[DFT-PBE] WMoN3F3 in Cm: unit cell volume (Z = 2) = 253.6 Å³
[DFT-r2SCAN] YbRbSSe in R3m: conventional cell volume (hexagonal axes) = 342.0 Å³, number of formula units Z = 3
[DFT-r2SCAN] Zn4MgS3Te2 in No. 160: conventional cell volume (hexagonal axes) = 713.3 Å³, number of formula units Z = 3, volume per atom = 23.78 Å³
[DFT-r2SCAN] PdGa2O5 in Pnnm: volume of the unit cell (32 atoms) = 408.3 Å³
[DFT-r2SCAN] La2Pt3ZnP4 in P-4m2: volume of the conventional unit cell (Z = 1) = 181.1 Å³
[DFT-r2SCAN] AuCu2Sc in No. 139: unit-cell volume (8 atoms) = 120.9 Å³
[DFT-r2SCAN] K3SbS4 in No. 217: volume of the conventional unit cell (16 atoms) = 465.0 Å³
[DFT-r2SCAN] Mo3Sc in No. 223: conventional cell volume (8 atoms) = 133.9 Å³